La6Ge2Si in Immm
functional: r2SCAN meta-GGA
absorption of a small sphere in water (400 to 700 nm): 16 μm²/μm³
absorption of a small sphere in water (700 to 1350 nm): 4.7 μm²/μm³

ordered Ba0.5Ca0.5RuGe in P4mm
functional: r2SCAN meta-GGA
absorption of a small sphere in water (400 to 700 nm): 17 μm²/μm³
absorption of a small sphere in water (700 to 1350 nm): 6.6 μm²/μm³

Ca4BiAsN in I4mm
functional: r²SCAN+rVV10
absorption of a small sphere in water (400 to 700 nm): 1.7 μm²/μm³
absorption of a small sphere in water (700 to 1350 nm): 20 μm²/μm³

HfNiCu4 intermetallic in F-43m
functional: r2SCAN meta-GGA
absorption of a small sphere in water (400 to 700 nm): 14 μm²/μm³
absorption of a small sphere in water (700 to 1350 nm): 5.8 μm²/μm³

TmCuAs2 (thulium copper arsenide) in P4/nmm
functional: r2SCAN meta-GGA
absorption of a small sphere in water (400 to 700 nm): 16 μm²/μm³
absorption of a small sphere in water (700 to 1350 nm): 5.9 μm²/μm³

In2AsSe in P4/mmm
functional: r2SCAN meta-GGA
absorption of a small sphere in water (400 to 700 nm): 10 μm²/μm³
absorption of a small sphere in water (700 to 1350 nm): 11 μm²/μm³

Y4Ni2InGe4 in C2/m
functional: r2SCAN meta-GGA
absorption of a small sphere in water (400 to 700 nm): 14 μm²/μm³
absorption of a small sphere in water (700 to 1350 nm): 4.9 μm²/μm³

Zr2Cu2In intermetallic in P4/mbm
functional: r2SCAN meta-GGA
absorption of a small sphere in water (400 to 700 nm): 14 μm²/μm³
absorption of a small sphere in water (700 to 1350 nm): 4.7 μm²/μm³

Rh5Ga6 intermetallic in Immm
functional: r2SCAN meta-GGA
absorption of a small sphere in water (400 to 700 nm): 18 μm²/μm³
absorption of a small sphere in water (700 to 1350 nm): 5.7 μm²/μm³

Zr4Zn3In intermetallic in P4/mmm
functional: r2SCAN meta-GGA
absorption of a small sphere in water (400 to 700 nm): 14 μm²/μm³
absorption of a small sphere in water (700 to 1350 nm): 4.8 μm²/μm³

Y2CoInC (yttrium cobalt indium carbide) in P4/mmm
functional: r2SCAN meta-GGA
absorption of a small sphere in water (400 to 700 nm): 17 μm²/μm³
absorption of a small sphere in water (700 to 1350 nm): 6.9 μm²/μm³

NbIr3Ga2 in P4/mmm
functional: r2SCAN meta-GGA
absorption of a small sphere in water (400 to 700 nm): 12 μm²/μm³
absorption of a small sphere in water (700 to 1350 nm): 6.9 μm²/μm³

BaPd2In2 intermetallic in P4/nmm
functional: r2SCAN meta-GGA
absorption of a small sphere in water (400 to 700 nm): 34 μm²/μm³
absorption of a small sphere in water (700 to 1350 nm): 4.6 μm²/μm³

BaNiRhZn in R3m
functional: r2SCAN meta-GGA
absorption of a small sphere in water (400 to 700 nm): 17 μm²/μm³
absorption of a small sphere in water (700 to 1350 nm): 6.1 μm²/μm³

Ni2RhPtSi2 (nickel rhodium platinum silicide) in P4mm
functional: r2SCAN meta-GGA
absorption of a small sphere in water (400 to 700 nm): 12 μm²/μm³
absorption of a small sphere in water (700 to 1350 nm): 4.1 μm²/μm³

Zr2Ta3Mo in R-3m
functional: r2SCAN meta-GGA
absorption of a small sphere in water (400 to 700 nm): 10 μm²/μm³
absorption of a small sphere in water (700 to 1350 nm): 4.5 μm²/μm³